{"formula": "monoclinic Zr₃Au₆Fe₂Co", "sg": "C2/m", "xc": "PBEsol+DMFT", "coefficient of the T-linear term in the electronic heat capacity [mJ/(mol K²)]": 13.91}
{"formula": "TiO", "sg": "P-62m", "case": "+1.5% biaxial strain in the (0001) plane", "xc": "PBEsol+DMFT", "coefficient of the T-linear term in the electronic heat capacity [mJ/(mol K²)]": 0.622}
{"formula": "trigonal NbWSiC₃", "sg": "P3m1", "case": "(101̄0) biaxial strain, ε = -1.6%", "xc": "PBEsol+DMFT", "coefficient of the T-linear term in the electronic heat capacity [mJ/(mol K²)]": 6.462}
{"formula": "tetragonal FeBe₃", "sg": "P4/mmm", "xc": "PBEsol+DMFT", "remark": "not the ground state", "coefficient of the T-linear term in the electronic heat capacity [mJ/(mol K²)]": 21.872}
{"formula": "cubic Pt₃Rh", "sg": "Pm3̄m", "xc": "PBEsol+DMFT", "coefficient of the T-linear term in the electronic heat capacity [mJ/(mol K²)]": 20.584}
{"formula": "monoclinic ordered Hf₀.₅Ti₀.₅Ag", "sg": "P2₁/m", "case": "2/2 superlattice", "xc": "PBEsol+DMFT", "coefficient of the T-linear term in the electronic heat capacity [mJ/(mol K²)]": 1.948}
{"formula": "cubic NbO", "sg": "Pm3̄m", "case": "uniaxial strain ∥ [111]: -1%", "xc": "PBEsol+DMFT", "coefficient of the T-linear term in the electronic heat capacity [mJ/(mol K²)]": 2.536, "lab value": "unstrained NbO (ordered defect NaCl, Pm-3m): Sommerfeld coefficient = 2.48 mJ/(mol K²)"}
{"formula": "tetragonal Hf₂Ir₂Co₂InZn", "sg": "P4̄m2", "xc": "PBEsol+DMFT", "coefficient of the T-linear term in the electronic heat capacity [mJ/(mol K²)]": 30.664}
{"formula": "La3Ni2N3P2", "sg": "I4/mmm", "xc": "PBEsol+DMFT", "coefficient of the T-linear term in the electronic heat capacity [mJ/(mol K²)]": 5.31}
{"formula": "tetragonal InNi₂Si₂", "sg": "I4/mmm", "xc": "PBEsol+DMFT", "coefficient of the T-linear term in the electronic heat capacity [mJ/(mol K²)]": 5.840}
{"formula": "orthorhombic Nb₂MoGe₆", "sg": "C222", "xc": "PBEsol+DMFT", "coefficient of the T-linear term in the electronic heat capacity [mJ/(mol K²)]": 7.164}
{"formula": "hexagonal NbIr₃", "sg": "P6₃/mmc", "xc": "PBEsol+DMFT", "coefficient of the T-linear term in the electronic heat capacity [mJ/(mol K²)]": 3.232}
{"formula": "tetragonal TaVMn₄Ga₂", "sg": "I4/mmm", "xc": "PBEsol+DMFT", "coefficient of the T-linear term in the electronic heat capacity [mJ/(mol K²)]": 122.00}
{"formula": "NiCu", "sg": "Pm-3m", "xc": "PBEsol+DMFT", "coefficient of the T-linear term in the electronic heat capacity [mJ/(mol K²)]": 16.908}
{"formula": "hexagonal HfNbAsP", "sg": "P6₃mc", "xc": "PBEsol+DMFT", "coefficient of the T-linear term in the electronic heat capacity [mJ/(mol K²)]": 4.304}
{"formula": "Ti₃V", "case": "(110) film, t ≈ 11 Å, outermost Ti atoms replaced with Hf", "xc": "PBEsol+DMFT", "coefficient of the T-linear term in the electronic heat capacity [mJ/(mol K²)]": 17.524}
{"formula": "hexagonal NbAuMg", "sg": "P6₃/mmc", "xc": "PBEsol+DMFT", "coefficient of the T-linear term in the electronic heat capacity [mJ/(mol K²)]": 7.845}
{"formula": "orthorhombic Mg₂Co₄As₃P", "sg": "Amm2", "xc": "PBEsol+DMFT", "coefficient of the T-linear term in the electronic heat capacity [mJ/(mol K²)]": 29.18}
{"formula": "orthorhombic Ta₂Pd", "sg": "Fmmm", "case": "(001)-oriented surface, film 12.8 angstroms in thickness", "xc": "PBEsol+DMFT", "coefficient of the T-linear term in the electronic heat capacity [mJ/(mol K²)]": 8.073}
{"formula": "monoclinic CoNi₂Se₄", "sg": "C2/m", "case": "(010) biaxial strain, ε = -0.5%", "xc": "PBEsol+DMFT", "coefficient of the T-linear term in the electronic heat capacity [mJ/(mol K²)]": 13.447}
{"formula": "tetragonal Ni₃Pt₄Cu", "sg": "P4/mmm", "case": "uniaxial strain ∥ [001]: +2%", "xc": "PBEsol+DMFT", "coefficient of the T-linear term in the electronic heat capacity [mJ/(mol K²)]": 54.176}
{"formula": "orthorhombic Ta₅TiSi₈", "sg": "Amm2", "xc": "PBEsol+DMFT", "coefficient of the T-linear term in the electronic heat capacity [mJ/(mol K²)]": 13.69}
{"formula": "hexagonal MoIrSi", "sg": "P6̄2m", "xc": "PBEsol+DMFT", "coefficient of the T-linear term in the electronic heat capacity [mJ/(mol K²)]": 7.839}
{"formula": "Pd6SbTe2", "sg": "I4mm", "case": "+1% biaxial strain in the (001) plane, other dimensions held", "xc": "PBEsol+DMFT", "coefficient of the T-linear term in the electronic heat capacity [mJ/(mol K²)]": 8.964}
{"formula": "cubic Ni₄SnGeS₈", "sg": "F4̄3m", "xc": "PBEsol+DMFT", "coefficient of the T-linear term in the electronic heat capacity [mJ/(mol K²)]": 53.68}
{"formula": "Nb", "sg": "Im-3m", "case": "-1.6% biaxial strain in the (110) plane", "xc": "PBEsol+DMFT", "coefficient of the T-linear term in the electronic heat capacity [mJ/(mol K²)]": 4.040, "lab value": "unstrained Nb (bcc, Im-3m): Sommerfeld coefficient = 7.79 mJ/(mol K²)"}
{"formula": "gamma-Nb₄N₃", "case": "uniaxial strain ∥ [110]: -1.5%", "xc": "PBEsol+DMFT", "coefficient of the T-linear term in the electronic heat capacity [mJ/(mol K²)]": 7.630}
{"formula": "orthorhombic PtRh₂Al₄", "sg": "Cmmm", "xc": "PBEsol+DMFT", "coefficient of the T-linear term in the electronic heat capacity [mJ/(mol K²)]": 5.257}
{"formula": "trigonal Pt₃Pd₂Cu", "sg": "P3̄m1", "xc": "PBEsol+DMFT", "coefficient of the T-linear term in the electronic heat capacity [mJ/(mol K²)]": 21.576}
{"formula": "tetragonal NbCoSe₂", "sg": "P4̄m2", "case": "(001) biaxial strain, ε = +2.4%", "xc": "PBEsol+DMFT", "coefficient of the T-linear term in the electronic heat capacity [mJ/(mol K²)]": 13.624}
{"formula": "rhombohedral Ni₃CuAl₃", "sg": "R3m", "xc": "PBEsol+DMFT", "coefficient of the T-linear term in the electronic heat capacity [mJ/(mol K²)]": 17.493}
{"formula": "hexagonal Y₃RuAl₃Sn₂", "sg": "P6̄2m", "xc": "PBEsol+DMFT", "coefficient of the T-linear term in the electronic heat capacity [mJ/(mol K²)]": 10.125}